First-principles data

formula & symmetry & functional & isochoric heat capacity (50 K) [J/(mol K)] & isochoric heat capacity (100 K) [J/(mol K)] & isochoric heat capacity (200 K) [J/(mol K)] & isochoric heat capacity (298 K) [J/(mol K)] & isochoric heat capacity (600 K) [J/(mol K)] & isochoric heat capacity (1000 K) [J/(mol K)] & expt. \\
\hline
tetragonal spinel NbZnLiO$_4$ & - & DFT-r2SCAN & 17.5 & 52.5 & 105.0 & 133.0 & 161.7 & 169.4 & - \\
YBO$_3$ & P-1 & DFT-r2SCAN & 10.0 & 33.0 & 63.5 & 81.0 & 106.0 & 117.0 & - \\
MnBi$_2$Cs$_4$Cl$_{12}$ & R-3m & r2SCAN+U+rVV10 & 256 & 372 & 441 & 458 & 469 & 473 & - \\
C$_{10}$H$_{16}$N$_2$O$_8$ & P-1 & r2SCAN+rVV10 & 79 & 158 & 256 & 335 & 540 & 691 & - \\
apatite-type Sr$_{10}$P$_6$O$_{24}$S & - & DFT-r2SCAN & 168 & 385 & 607 & 730 & 910 & 976 & - \\
V$_2$NiO$_6$ & C2/m & r2SCAN+U & 19.8 & 64.8 & 127.8 & 162.0 & 202.5 & 216.0 & - \\
MoZnN$_2$ & P6$_3$mc & DFT-r2SCAN & 8.8 & 26.4 & 54.4 & 71.6 & 90.8 & 96.4 & - \\
CaMgIn2 & Fm-3m & DFT-r2SCAN & 45.2 & 76.0 & 92.4 & 96.4 & 98.8 & 99.6 & - \\
Pb$_3$Li$_{14}$Rb$_2$O$_{14}$ & Immm & DFT-r2SCAN & 89 & 228 & 485 & 627 & 766 & 802 & - \\
R-Nb$_2$O$_5$ & C2/m & DFT-r2SCAN & 16.8 & 53.9 & 105.0 & 130.9 & 159.6 & 168.7 & Nb2O5 (high-temperature form, P2/m): heat capacity = 31.57 cal/(mol K) (298 K) \\
Al$_4$HfC$_4$ & P-3m1 & DFT-r2SCAN & 12.6 & 46.8 & 110.7 & 152.1 & 200.7 & 215.1 & - \\
ErHCl & R-3m & r2SCAN+rVV10 & 15.3 & 33.0 & 45.0 & 50.4 & 63.3 & 69.9 & - \\